According to r2SCAN with HSE06 band edges, F substituting for O in NaAlSiO4 (space group Pca2_1, #29) (4a position with (x, y, z) = (-0.01, 0.62, 0.71)) (remark: further charges may be stable) has a zero-phonon energy for hole capture at a centre of charge -1 of 4.97 eV, a Franck–Condon shift for hole capture at charge -1 of 2.69 eV, an average phonon energy for hole capture in charge state -1 of 57 meV, a classical hole capture barrier from the configuration coordinate diagram (initial charge -1) of 0.48 eV, a luminescence peak if a centre of charge -1 captures a hole radiatively of 2.28 eV and an emission FWHM at 300 K for hole capture in charge state -1 of 1.03 eV.
According to r2SCAN+rVV10 with HSE06 band edges, Se substituting for Te in Cs2Te2 (space group Pbam, #55) has a zero-phonon energy for hole capture at a centre of charge -1 of 1.54 eV and a classical hole capture barrier from the configuration coordinate diagram (initial charge -1) of 0.05 eV.
According to r2SCAN with HSE06 band edges, F substituting for S in sulvanite Cu3VS4 has a zero-phonon line (ZPL) for electron capture at q = +1 of 1.20 eV, a structural relaxation energy after a defect of charge +1 captures an electron of 0.10 eV, an average phonon energy ⟨ħω⟩ for electron trapping at a defect of charge +1 of 47 meV, a Huang–Rhys factor S (lower bound, electron capture, q = +1) of 2.0, a classical barrier for nonradiative electron capture in the +1 charge state of 3.20 eV and a luminescence peak if a centre of charge +1 captures an electron radiatively of 1.11 eV.
According to r2SCAN with HSE06 band edges, Fe on Cu's site in YCuSe2 (space group P2/m) has a zero-phonon energy for hole capture at a centre of charge 0 of 0.90 eV, a Franck–Condon shift for hole capture at charge 0 of 0.30 eV, an average phonon energy for hole capture in charge state 0 of 22 meV, a HR factor S, lower limit (h⁺ capture, charge state 0) of 13.6, a classical hole capture barrier from the configuration coordinate diagram (initial charge 0) of 0.29 eV and a luminescence peak if a centre of charge 0 captures a hole radiatively of 0.59 eV.
According to r2SCAN with HSE06 band edges, a Na monovacancy in Na2BeB2O5 (space group C2/c, #15) (remark: further charges may be stable) has a zero-phonon line (ZPL) for electron capture at q = 0 of 4.69 eV, a structural relaxation energy after a defect of charge 0 captures an electron of 1.65 eV, an average phonon energy ⟨ħω⟩ for electron trapping at a defect of charge 0 of 98 meV, a Huang–Rhys factor S (lower bound, electron capture, q = 0) of 16.9, a classical barrier for nonradiative electron capture in the 0 charge state of 1.39 eV and a luminescence peak if a centre of charge 0 captures an electron radiatively of 3.04 eV.
At the r2SCAN with HSE06 band edges level, Co substituting for Zn in trirutile zinc tantalate (remark: further charges may be stable) shows a zero-phonon line (ZPL) for electron capture at q = +1 of 2.91 eV, a structural relaxation energy after a defect of charge +1 captures an electron of 0.67 eV, an average phonon energy ⟨ħω⟩ for electron trapping at a defect of charge +1 of 74 meV, a Huang–Rhys factor S (lower bound, electron capture, q = +1) of 9.1, a classical barrier for nonradiative electron capture in the +1 charge state of 1.86 eV and a luminescence peak if a centre of charge +1 captures an electron radiatively of 2.24 eV.
According to r2SCAN+rVV10 with HSE06 band edges, a Rb monovacancy in Rb2SrThS4 (space group P2/m, #10) (1a position with (x, y, z) = (0, 0, 0)) (remark: further charges may be stable) has a zero-phonon line (ZPL) for electron capture at q = 0 of 2.73 eV, a structural relaxation energy after a defect of charge 0 captures an electron of 0.62 eV, an average phonon energy ⟨ħω⟩ for electron trapping at a defect of charge 0 of 22 meV, a Huang–Rhys factor S (lower bound, electron capture, q = 0) of 28.3, a classical barrier for nonradiative electron capture in the 0 charge state of 1.80 eV and a luminescence peak if a centre of charge 0 captures an electron radiatively of 2.11 eV.
According to r2SCAN+rVV10 with HSE06 band edges, N substituting for Se in InSe3 (space group P1, #1) (1a position with (x, y, z) = (0.98, 0.73, 0.35)) has a zero-phonon line (ZPL) for electron capture at q = 0 of 0.72 eV, a structural relaxation energy after a defect of charge 0 captures an electron of 0.55 eV, an average phonon energy ⟨ħω⟩ for electron trapping at a defect of charge 0 of 28 meV, a Huang–Rhys factor S (lower bound, electron capture, q = 0) of 19.3 and a classical barrier for nonradiative electron capture in the 0 charge state of 0.01 eV.
According to r2SCAN with HSE06 band edges, Cr substituting for Ga in La3GaO6 (space group Cmc2_1, #36) has a zero-phonon energy for hole capture at a centre of charge 0 of 3.44 eV, a Franck–Condon shift for hole capture at charge 0 of 1.25 eV, an average phonon energy for hole capture in charge state 0 of 68 meV, a HR factor S, lower limit (h⁺ capture, charge state 0) of 18.4, a classical hole capture barrier from the configuration coordinate diagram (initial charge 0) of 0.95 eV and a luminescence peak if a centre of charge 0 captures a hole radiatively of 2.18 eV.
At the r2SCAN with HSE06 band edges level, S on O's site in CaZnOS (space group P63mc) shows a zero-phonon line (ZPL) for electron capture at q = +1 of 3.74 eV, a structural relaxation energy after a defect of charge +1 captures an electron of 0.74 eV, an average phonon energy ⟨ħω⟩ for electron trapping at a defect of charge +1 of 32 meV, a Huang–Rhys factor S (lower bound, electron capture, q = +1) of 23.3, a classical barrier for nonradiative electron capture in the +1 charge state of 3.04 eV and a luminescence peak if a centre of charge +1 captures an electron radiatively of 3.00 eV.
At the r2SCAN with HSE06 band edges level, Mg substituting for Ga in GaPSeS3 (space group P1, #1) (remark: further charges may be stable) shows a zero-phonon line (ZPL) for electron capture at q = 0 of 2.40 eV, a structural relaxation energy after a defect of charge 0 captures an electron of 0.44 eV, an average phonon energy ⟨ħω⟩ for electron trapping at a defect of charge 0 of 42 meV, a Huang–Rhys factor S (lower bound, electron capture, q = 0) of 10.5, a classical barrier for nonradiative electron capture in the 0 charge state of 2.21 eV and a luminescence peak if a centre of charge 0 captures an electron radiatively of 1.96 eV.
At the r2SCAN+rVV10 with HSE06 band edges level, Al on Cu's site in CuAlBr4 (space group P-42c) (remark: further charges may be stable) shows a zero-phonon line (ZPL) for electron capture at q = +2 of 2.36 eV, a structural relaxation energy after a defect of charge +2 captures an electron of 1.18 eV, an average phonon energy ⟨ħω⟩ for electron trapping at a defect of charge +2 of 15 meV, a Huang–Rhys factor S (lower bound, electron capture, q = +2) of 76.9, a classical barrier for nonradiative electron capture in the +2 charge state of 0.29 eV and a luminescence peak if a centre of charge +2 captures an electron radiatively of 1.18 eV.
At the r2SCAN with HSE06 band edges level, an O monovacancy in cubic BZO (remark: further charges may be stable) shows a zero-phonon energy for hole capture at a centre of charge +1 of 3.37 eV, an average phonon energy for hole capture in charge state +1 of 55 meV and a luminescence peak if a centre of charge +1 captures a hole radiatively of 2.47 eV.
At the r2SCAN with HSE06 band edges level, a N antisite on the Al site in InAl7N8 (space group Cm, #8) (Wyckoff site 4b, x = 0.34, y = 0.25, z = 0.18) (remark: further charges may be stable) shows a zero-phonon energy for hole capture at a centre of charge -1 of 2.61 eV, a Franck–Condon shift for hole capture at charge -1 of 0.89 eV, an average phonon energy for hole capture in charge state -1 of 68 meV, a HR factor S, lower limit (h⁺ capture, charge state -1) of 13.1, a classical hole capture barrier from the configuration coordinate diagram (initial charge -1) of 0.83 eV and a luminescence peak if a centre of charge -1 captures a hole radiatively of 1.72 eV.
At the r2SCAN with HSE06 band edges level, a Si monovacancy in 27R-silicon carbide (3a position with (x, y, z) = (0, 0, 0.44)) shows a zero-phonon line (ZPL) for electron capture at q = +2 of 1.59 eV, a structural relaxation energy after a defect of charge +2 captures an electron of 0.33 eV, an average phonon energy ⟨ħω⟩ for electron trapping at a defect of charge +2 of 94 meV, a Huang–Rhys factor S (lower bound, electron capture, q = +2) of 3.6, a classical barrier for nonradiative electron capture in the +2 charge state of 1.17 eV and a luminescence peak if a centre of charge +2 captures an electron radiatively of 1.25 eV.
At the r2SCAN with HSE06 band edges level, a Zn antisite on the K site in K2Zn(H2P2O7)2·2H2O (space group P-1, #2) shows a zero-phonon energy for hole capture at a centre of charge 0 of 4.24 eV, a Franck–Condon shift for hole capture at charge 0 of 1.94 eV, a luminescence peak if a centre of charge 0 captures a hole radiatively of 2.30 eV and an emission FWHM at 300 K for hole capture in charge state 0 of 0.88 eV.